First-principles data

At the r²SCAN level, a dilute As impurity in titanium nitride Ti8N5 (P-4m2) shows an E_sol(As_N) of 1.18 eV, a solution energy of As on the N site at saturation of 3.43 eV and a volume change per As atom substituting for N of 18.7 Å^3.
According to r2SCAN+rVV10, BaCdSbF (P4/nmm) (at 300 K) has a frequency ω at which the normalized cumulative κ_L of 100 nm grains reaches 50% of 44 cm⁻¹ and a frequency ω at which the normalized cumulative κ_L of 100 nm grains reaches 90% of 110 cm⁻¹.
According to r²SCAN, As3 Ge2 Mg2 P1 (C2) (at T = 300 K) has a frequency ω at which the normalized cumulative κ_L of 100 nm grains reaches 50% of 65 cm⁻¹ and a frequency ω at which the normalized cumulative κ_L of 100 nm grains reaches 90% of 140 cm⁻¹.
According to r²SCAN, MgRh2Sn (Fm-3m) has an interband ε_2 at 3 eV of 11 and an interband ε_2 at 5 eV of 6.9.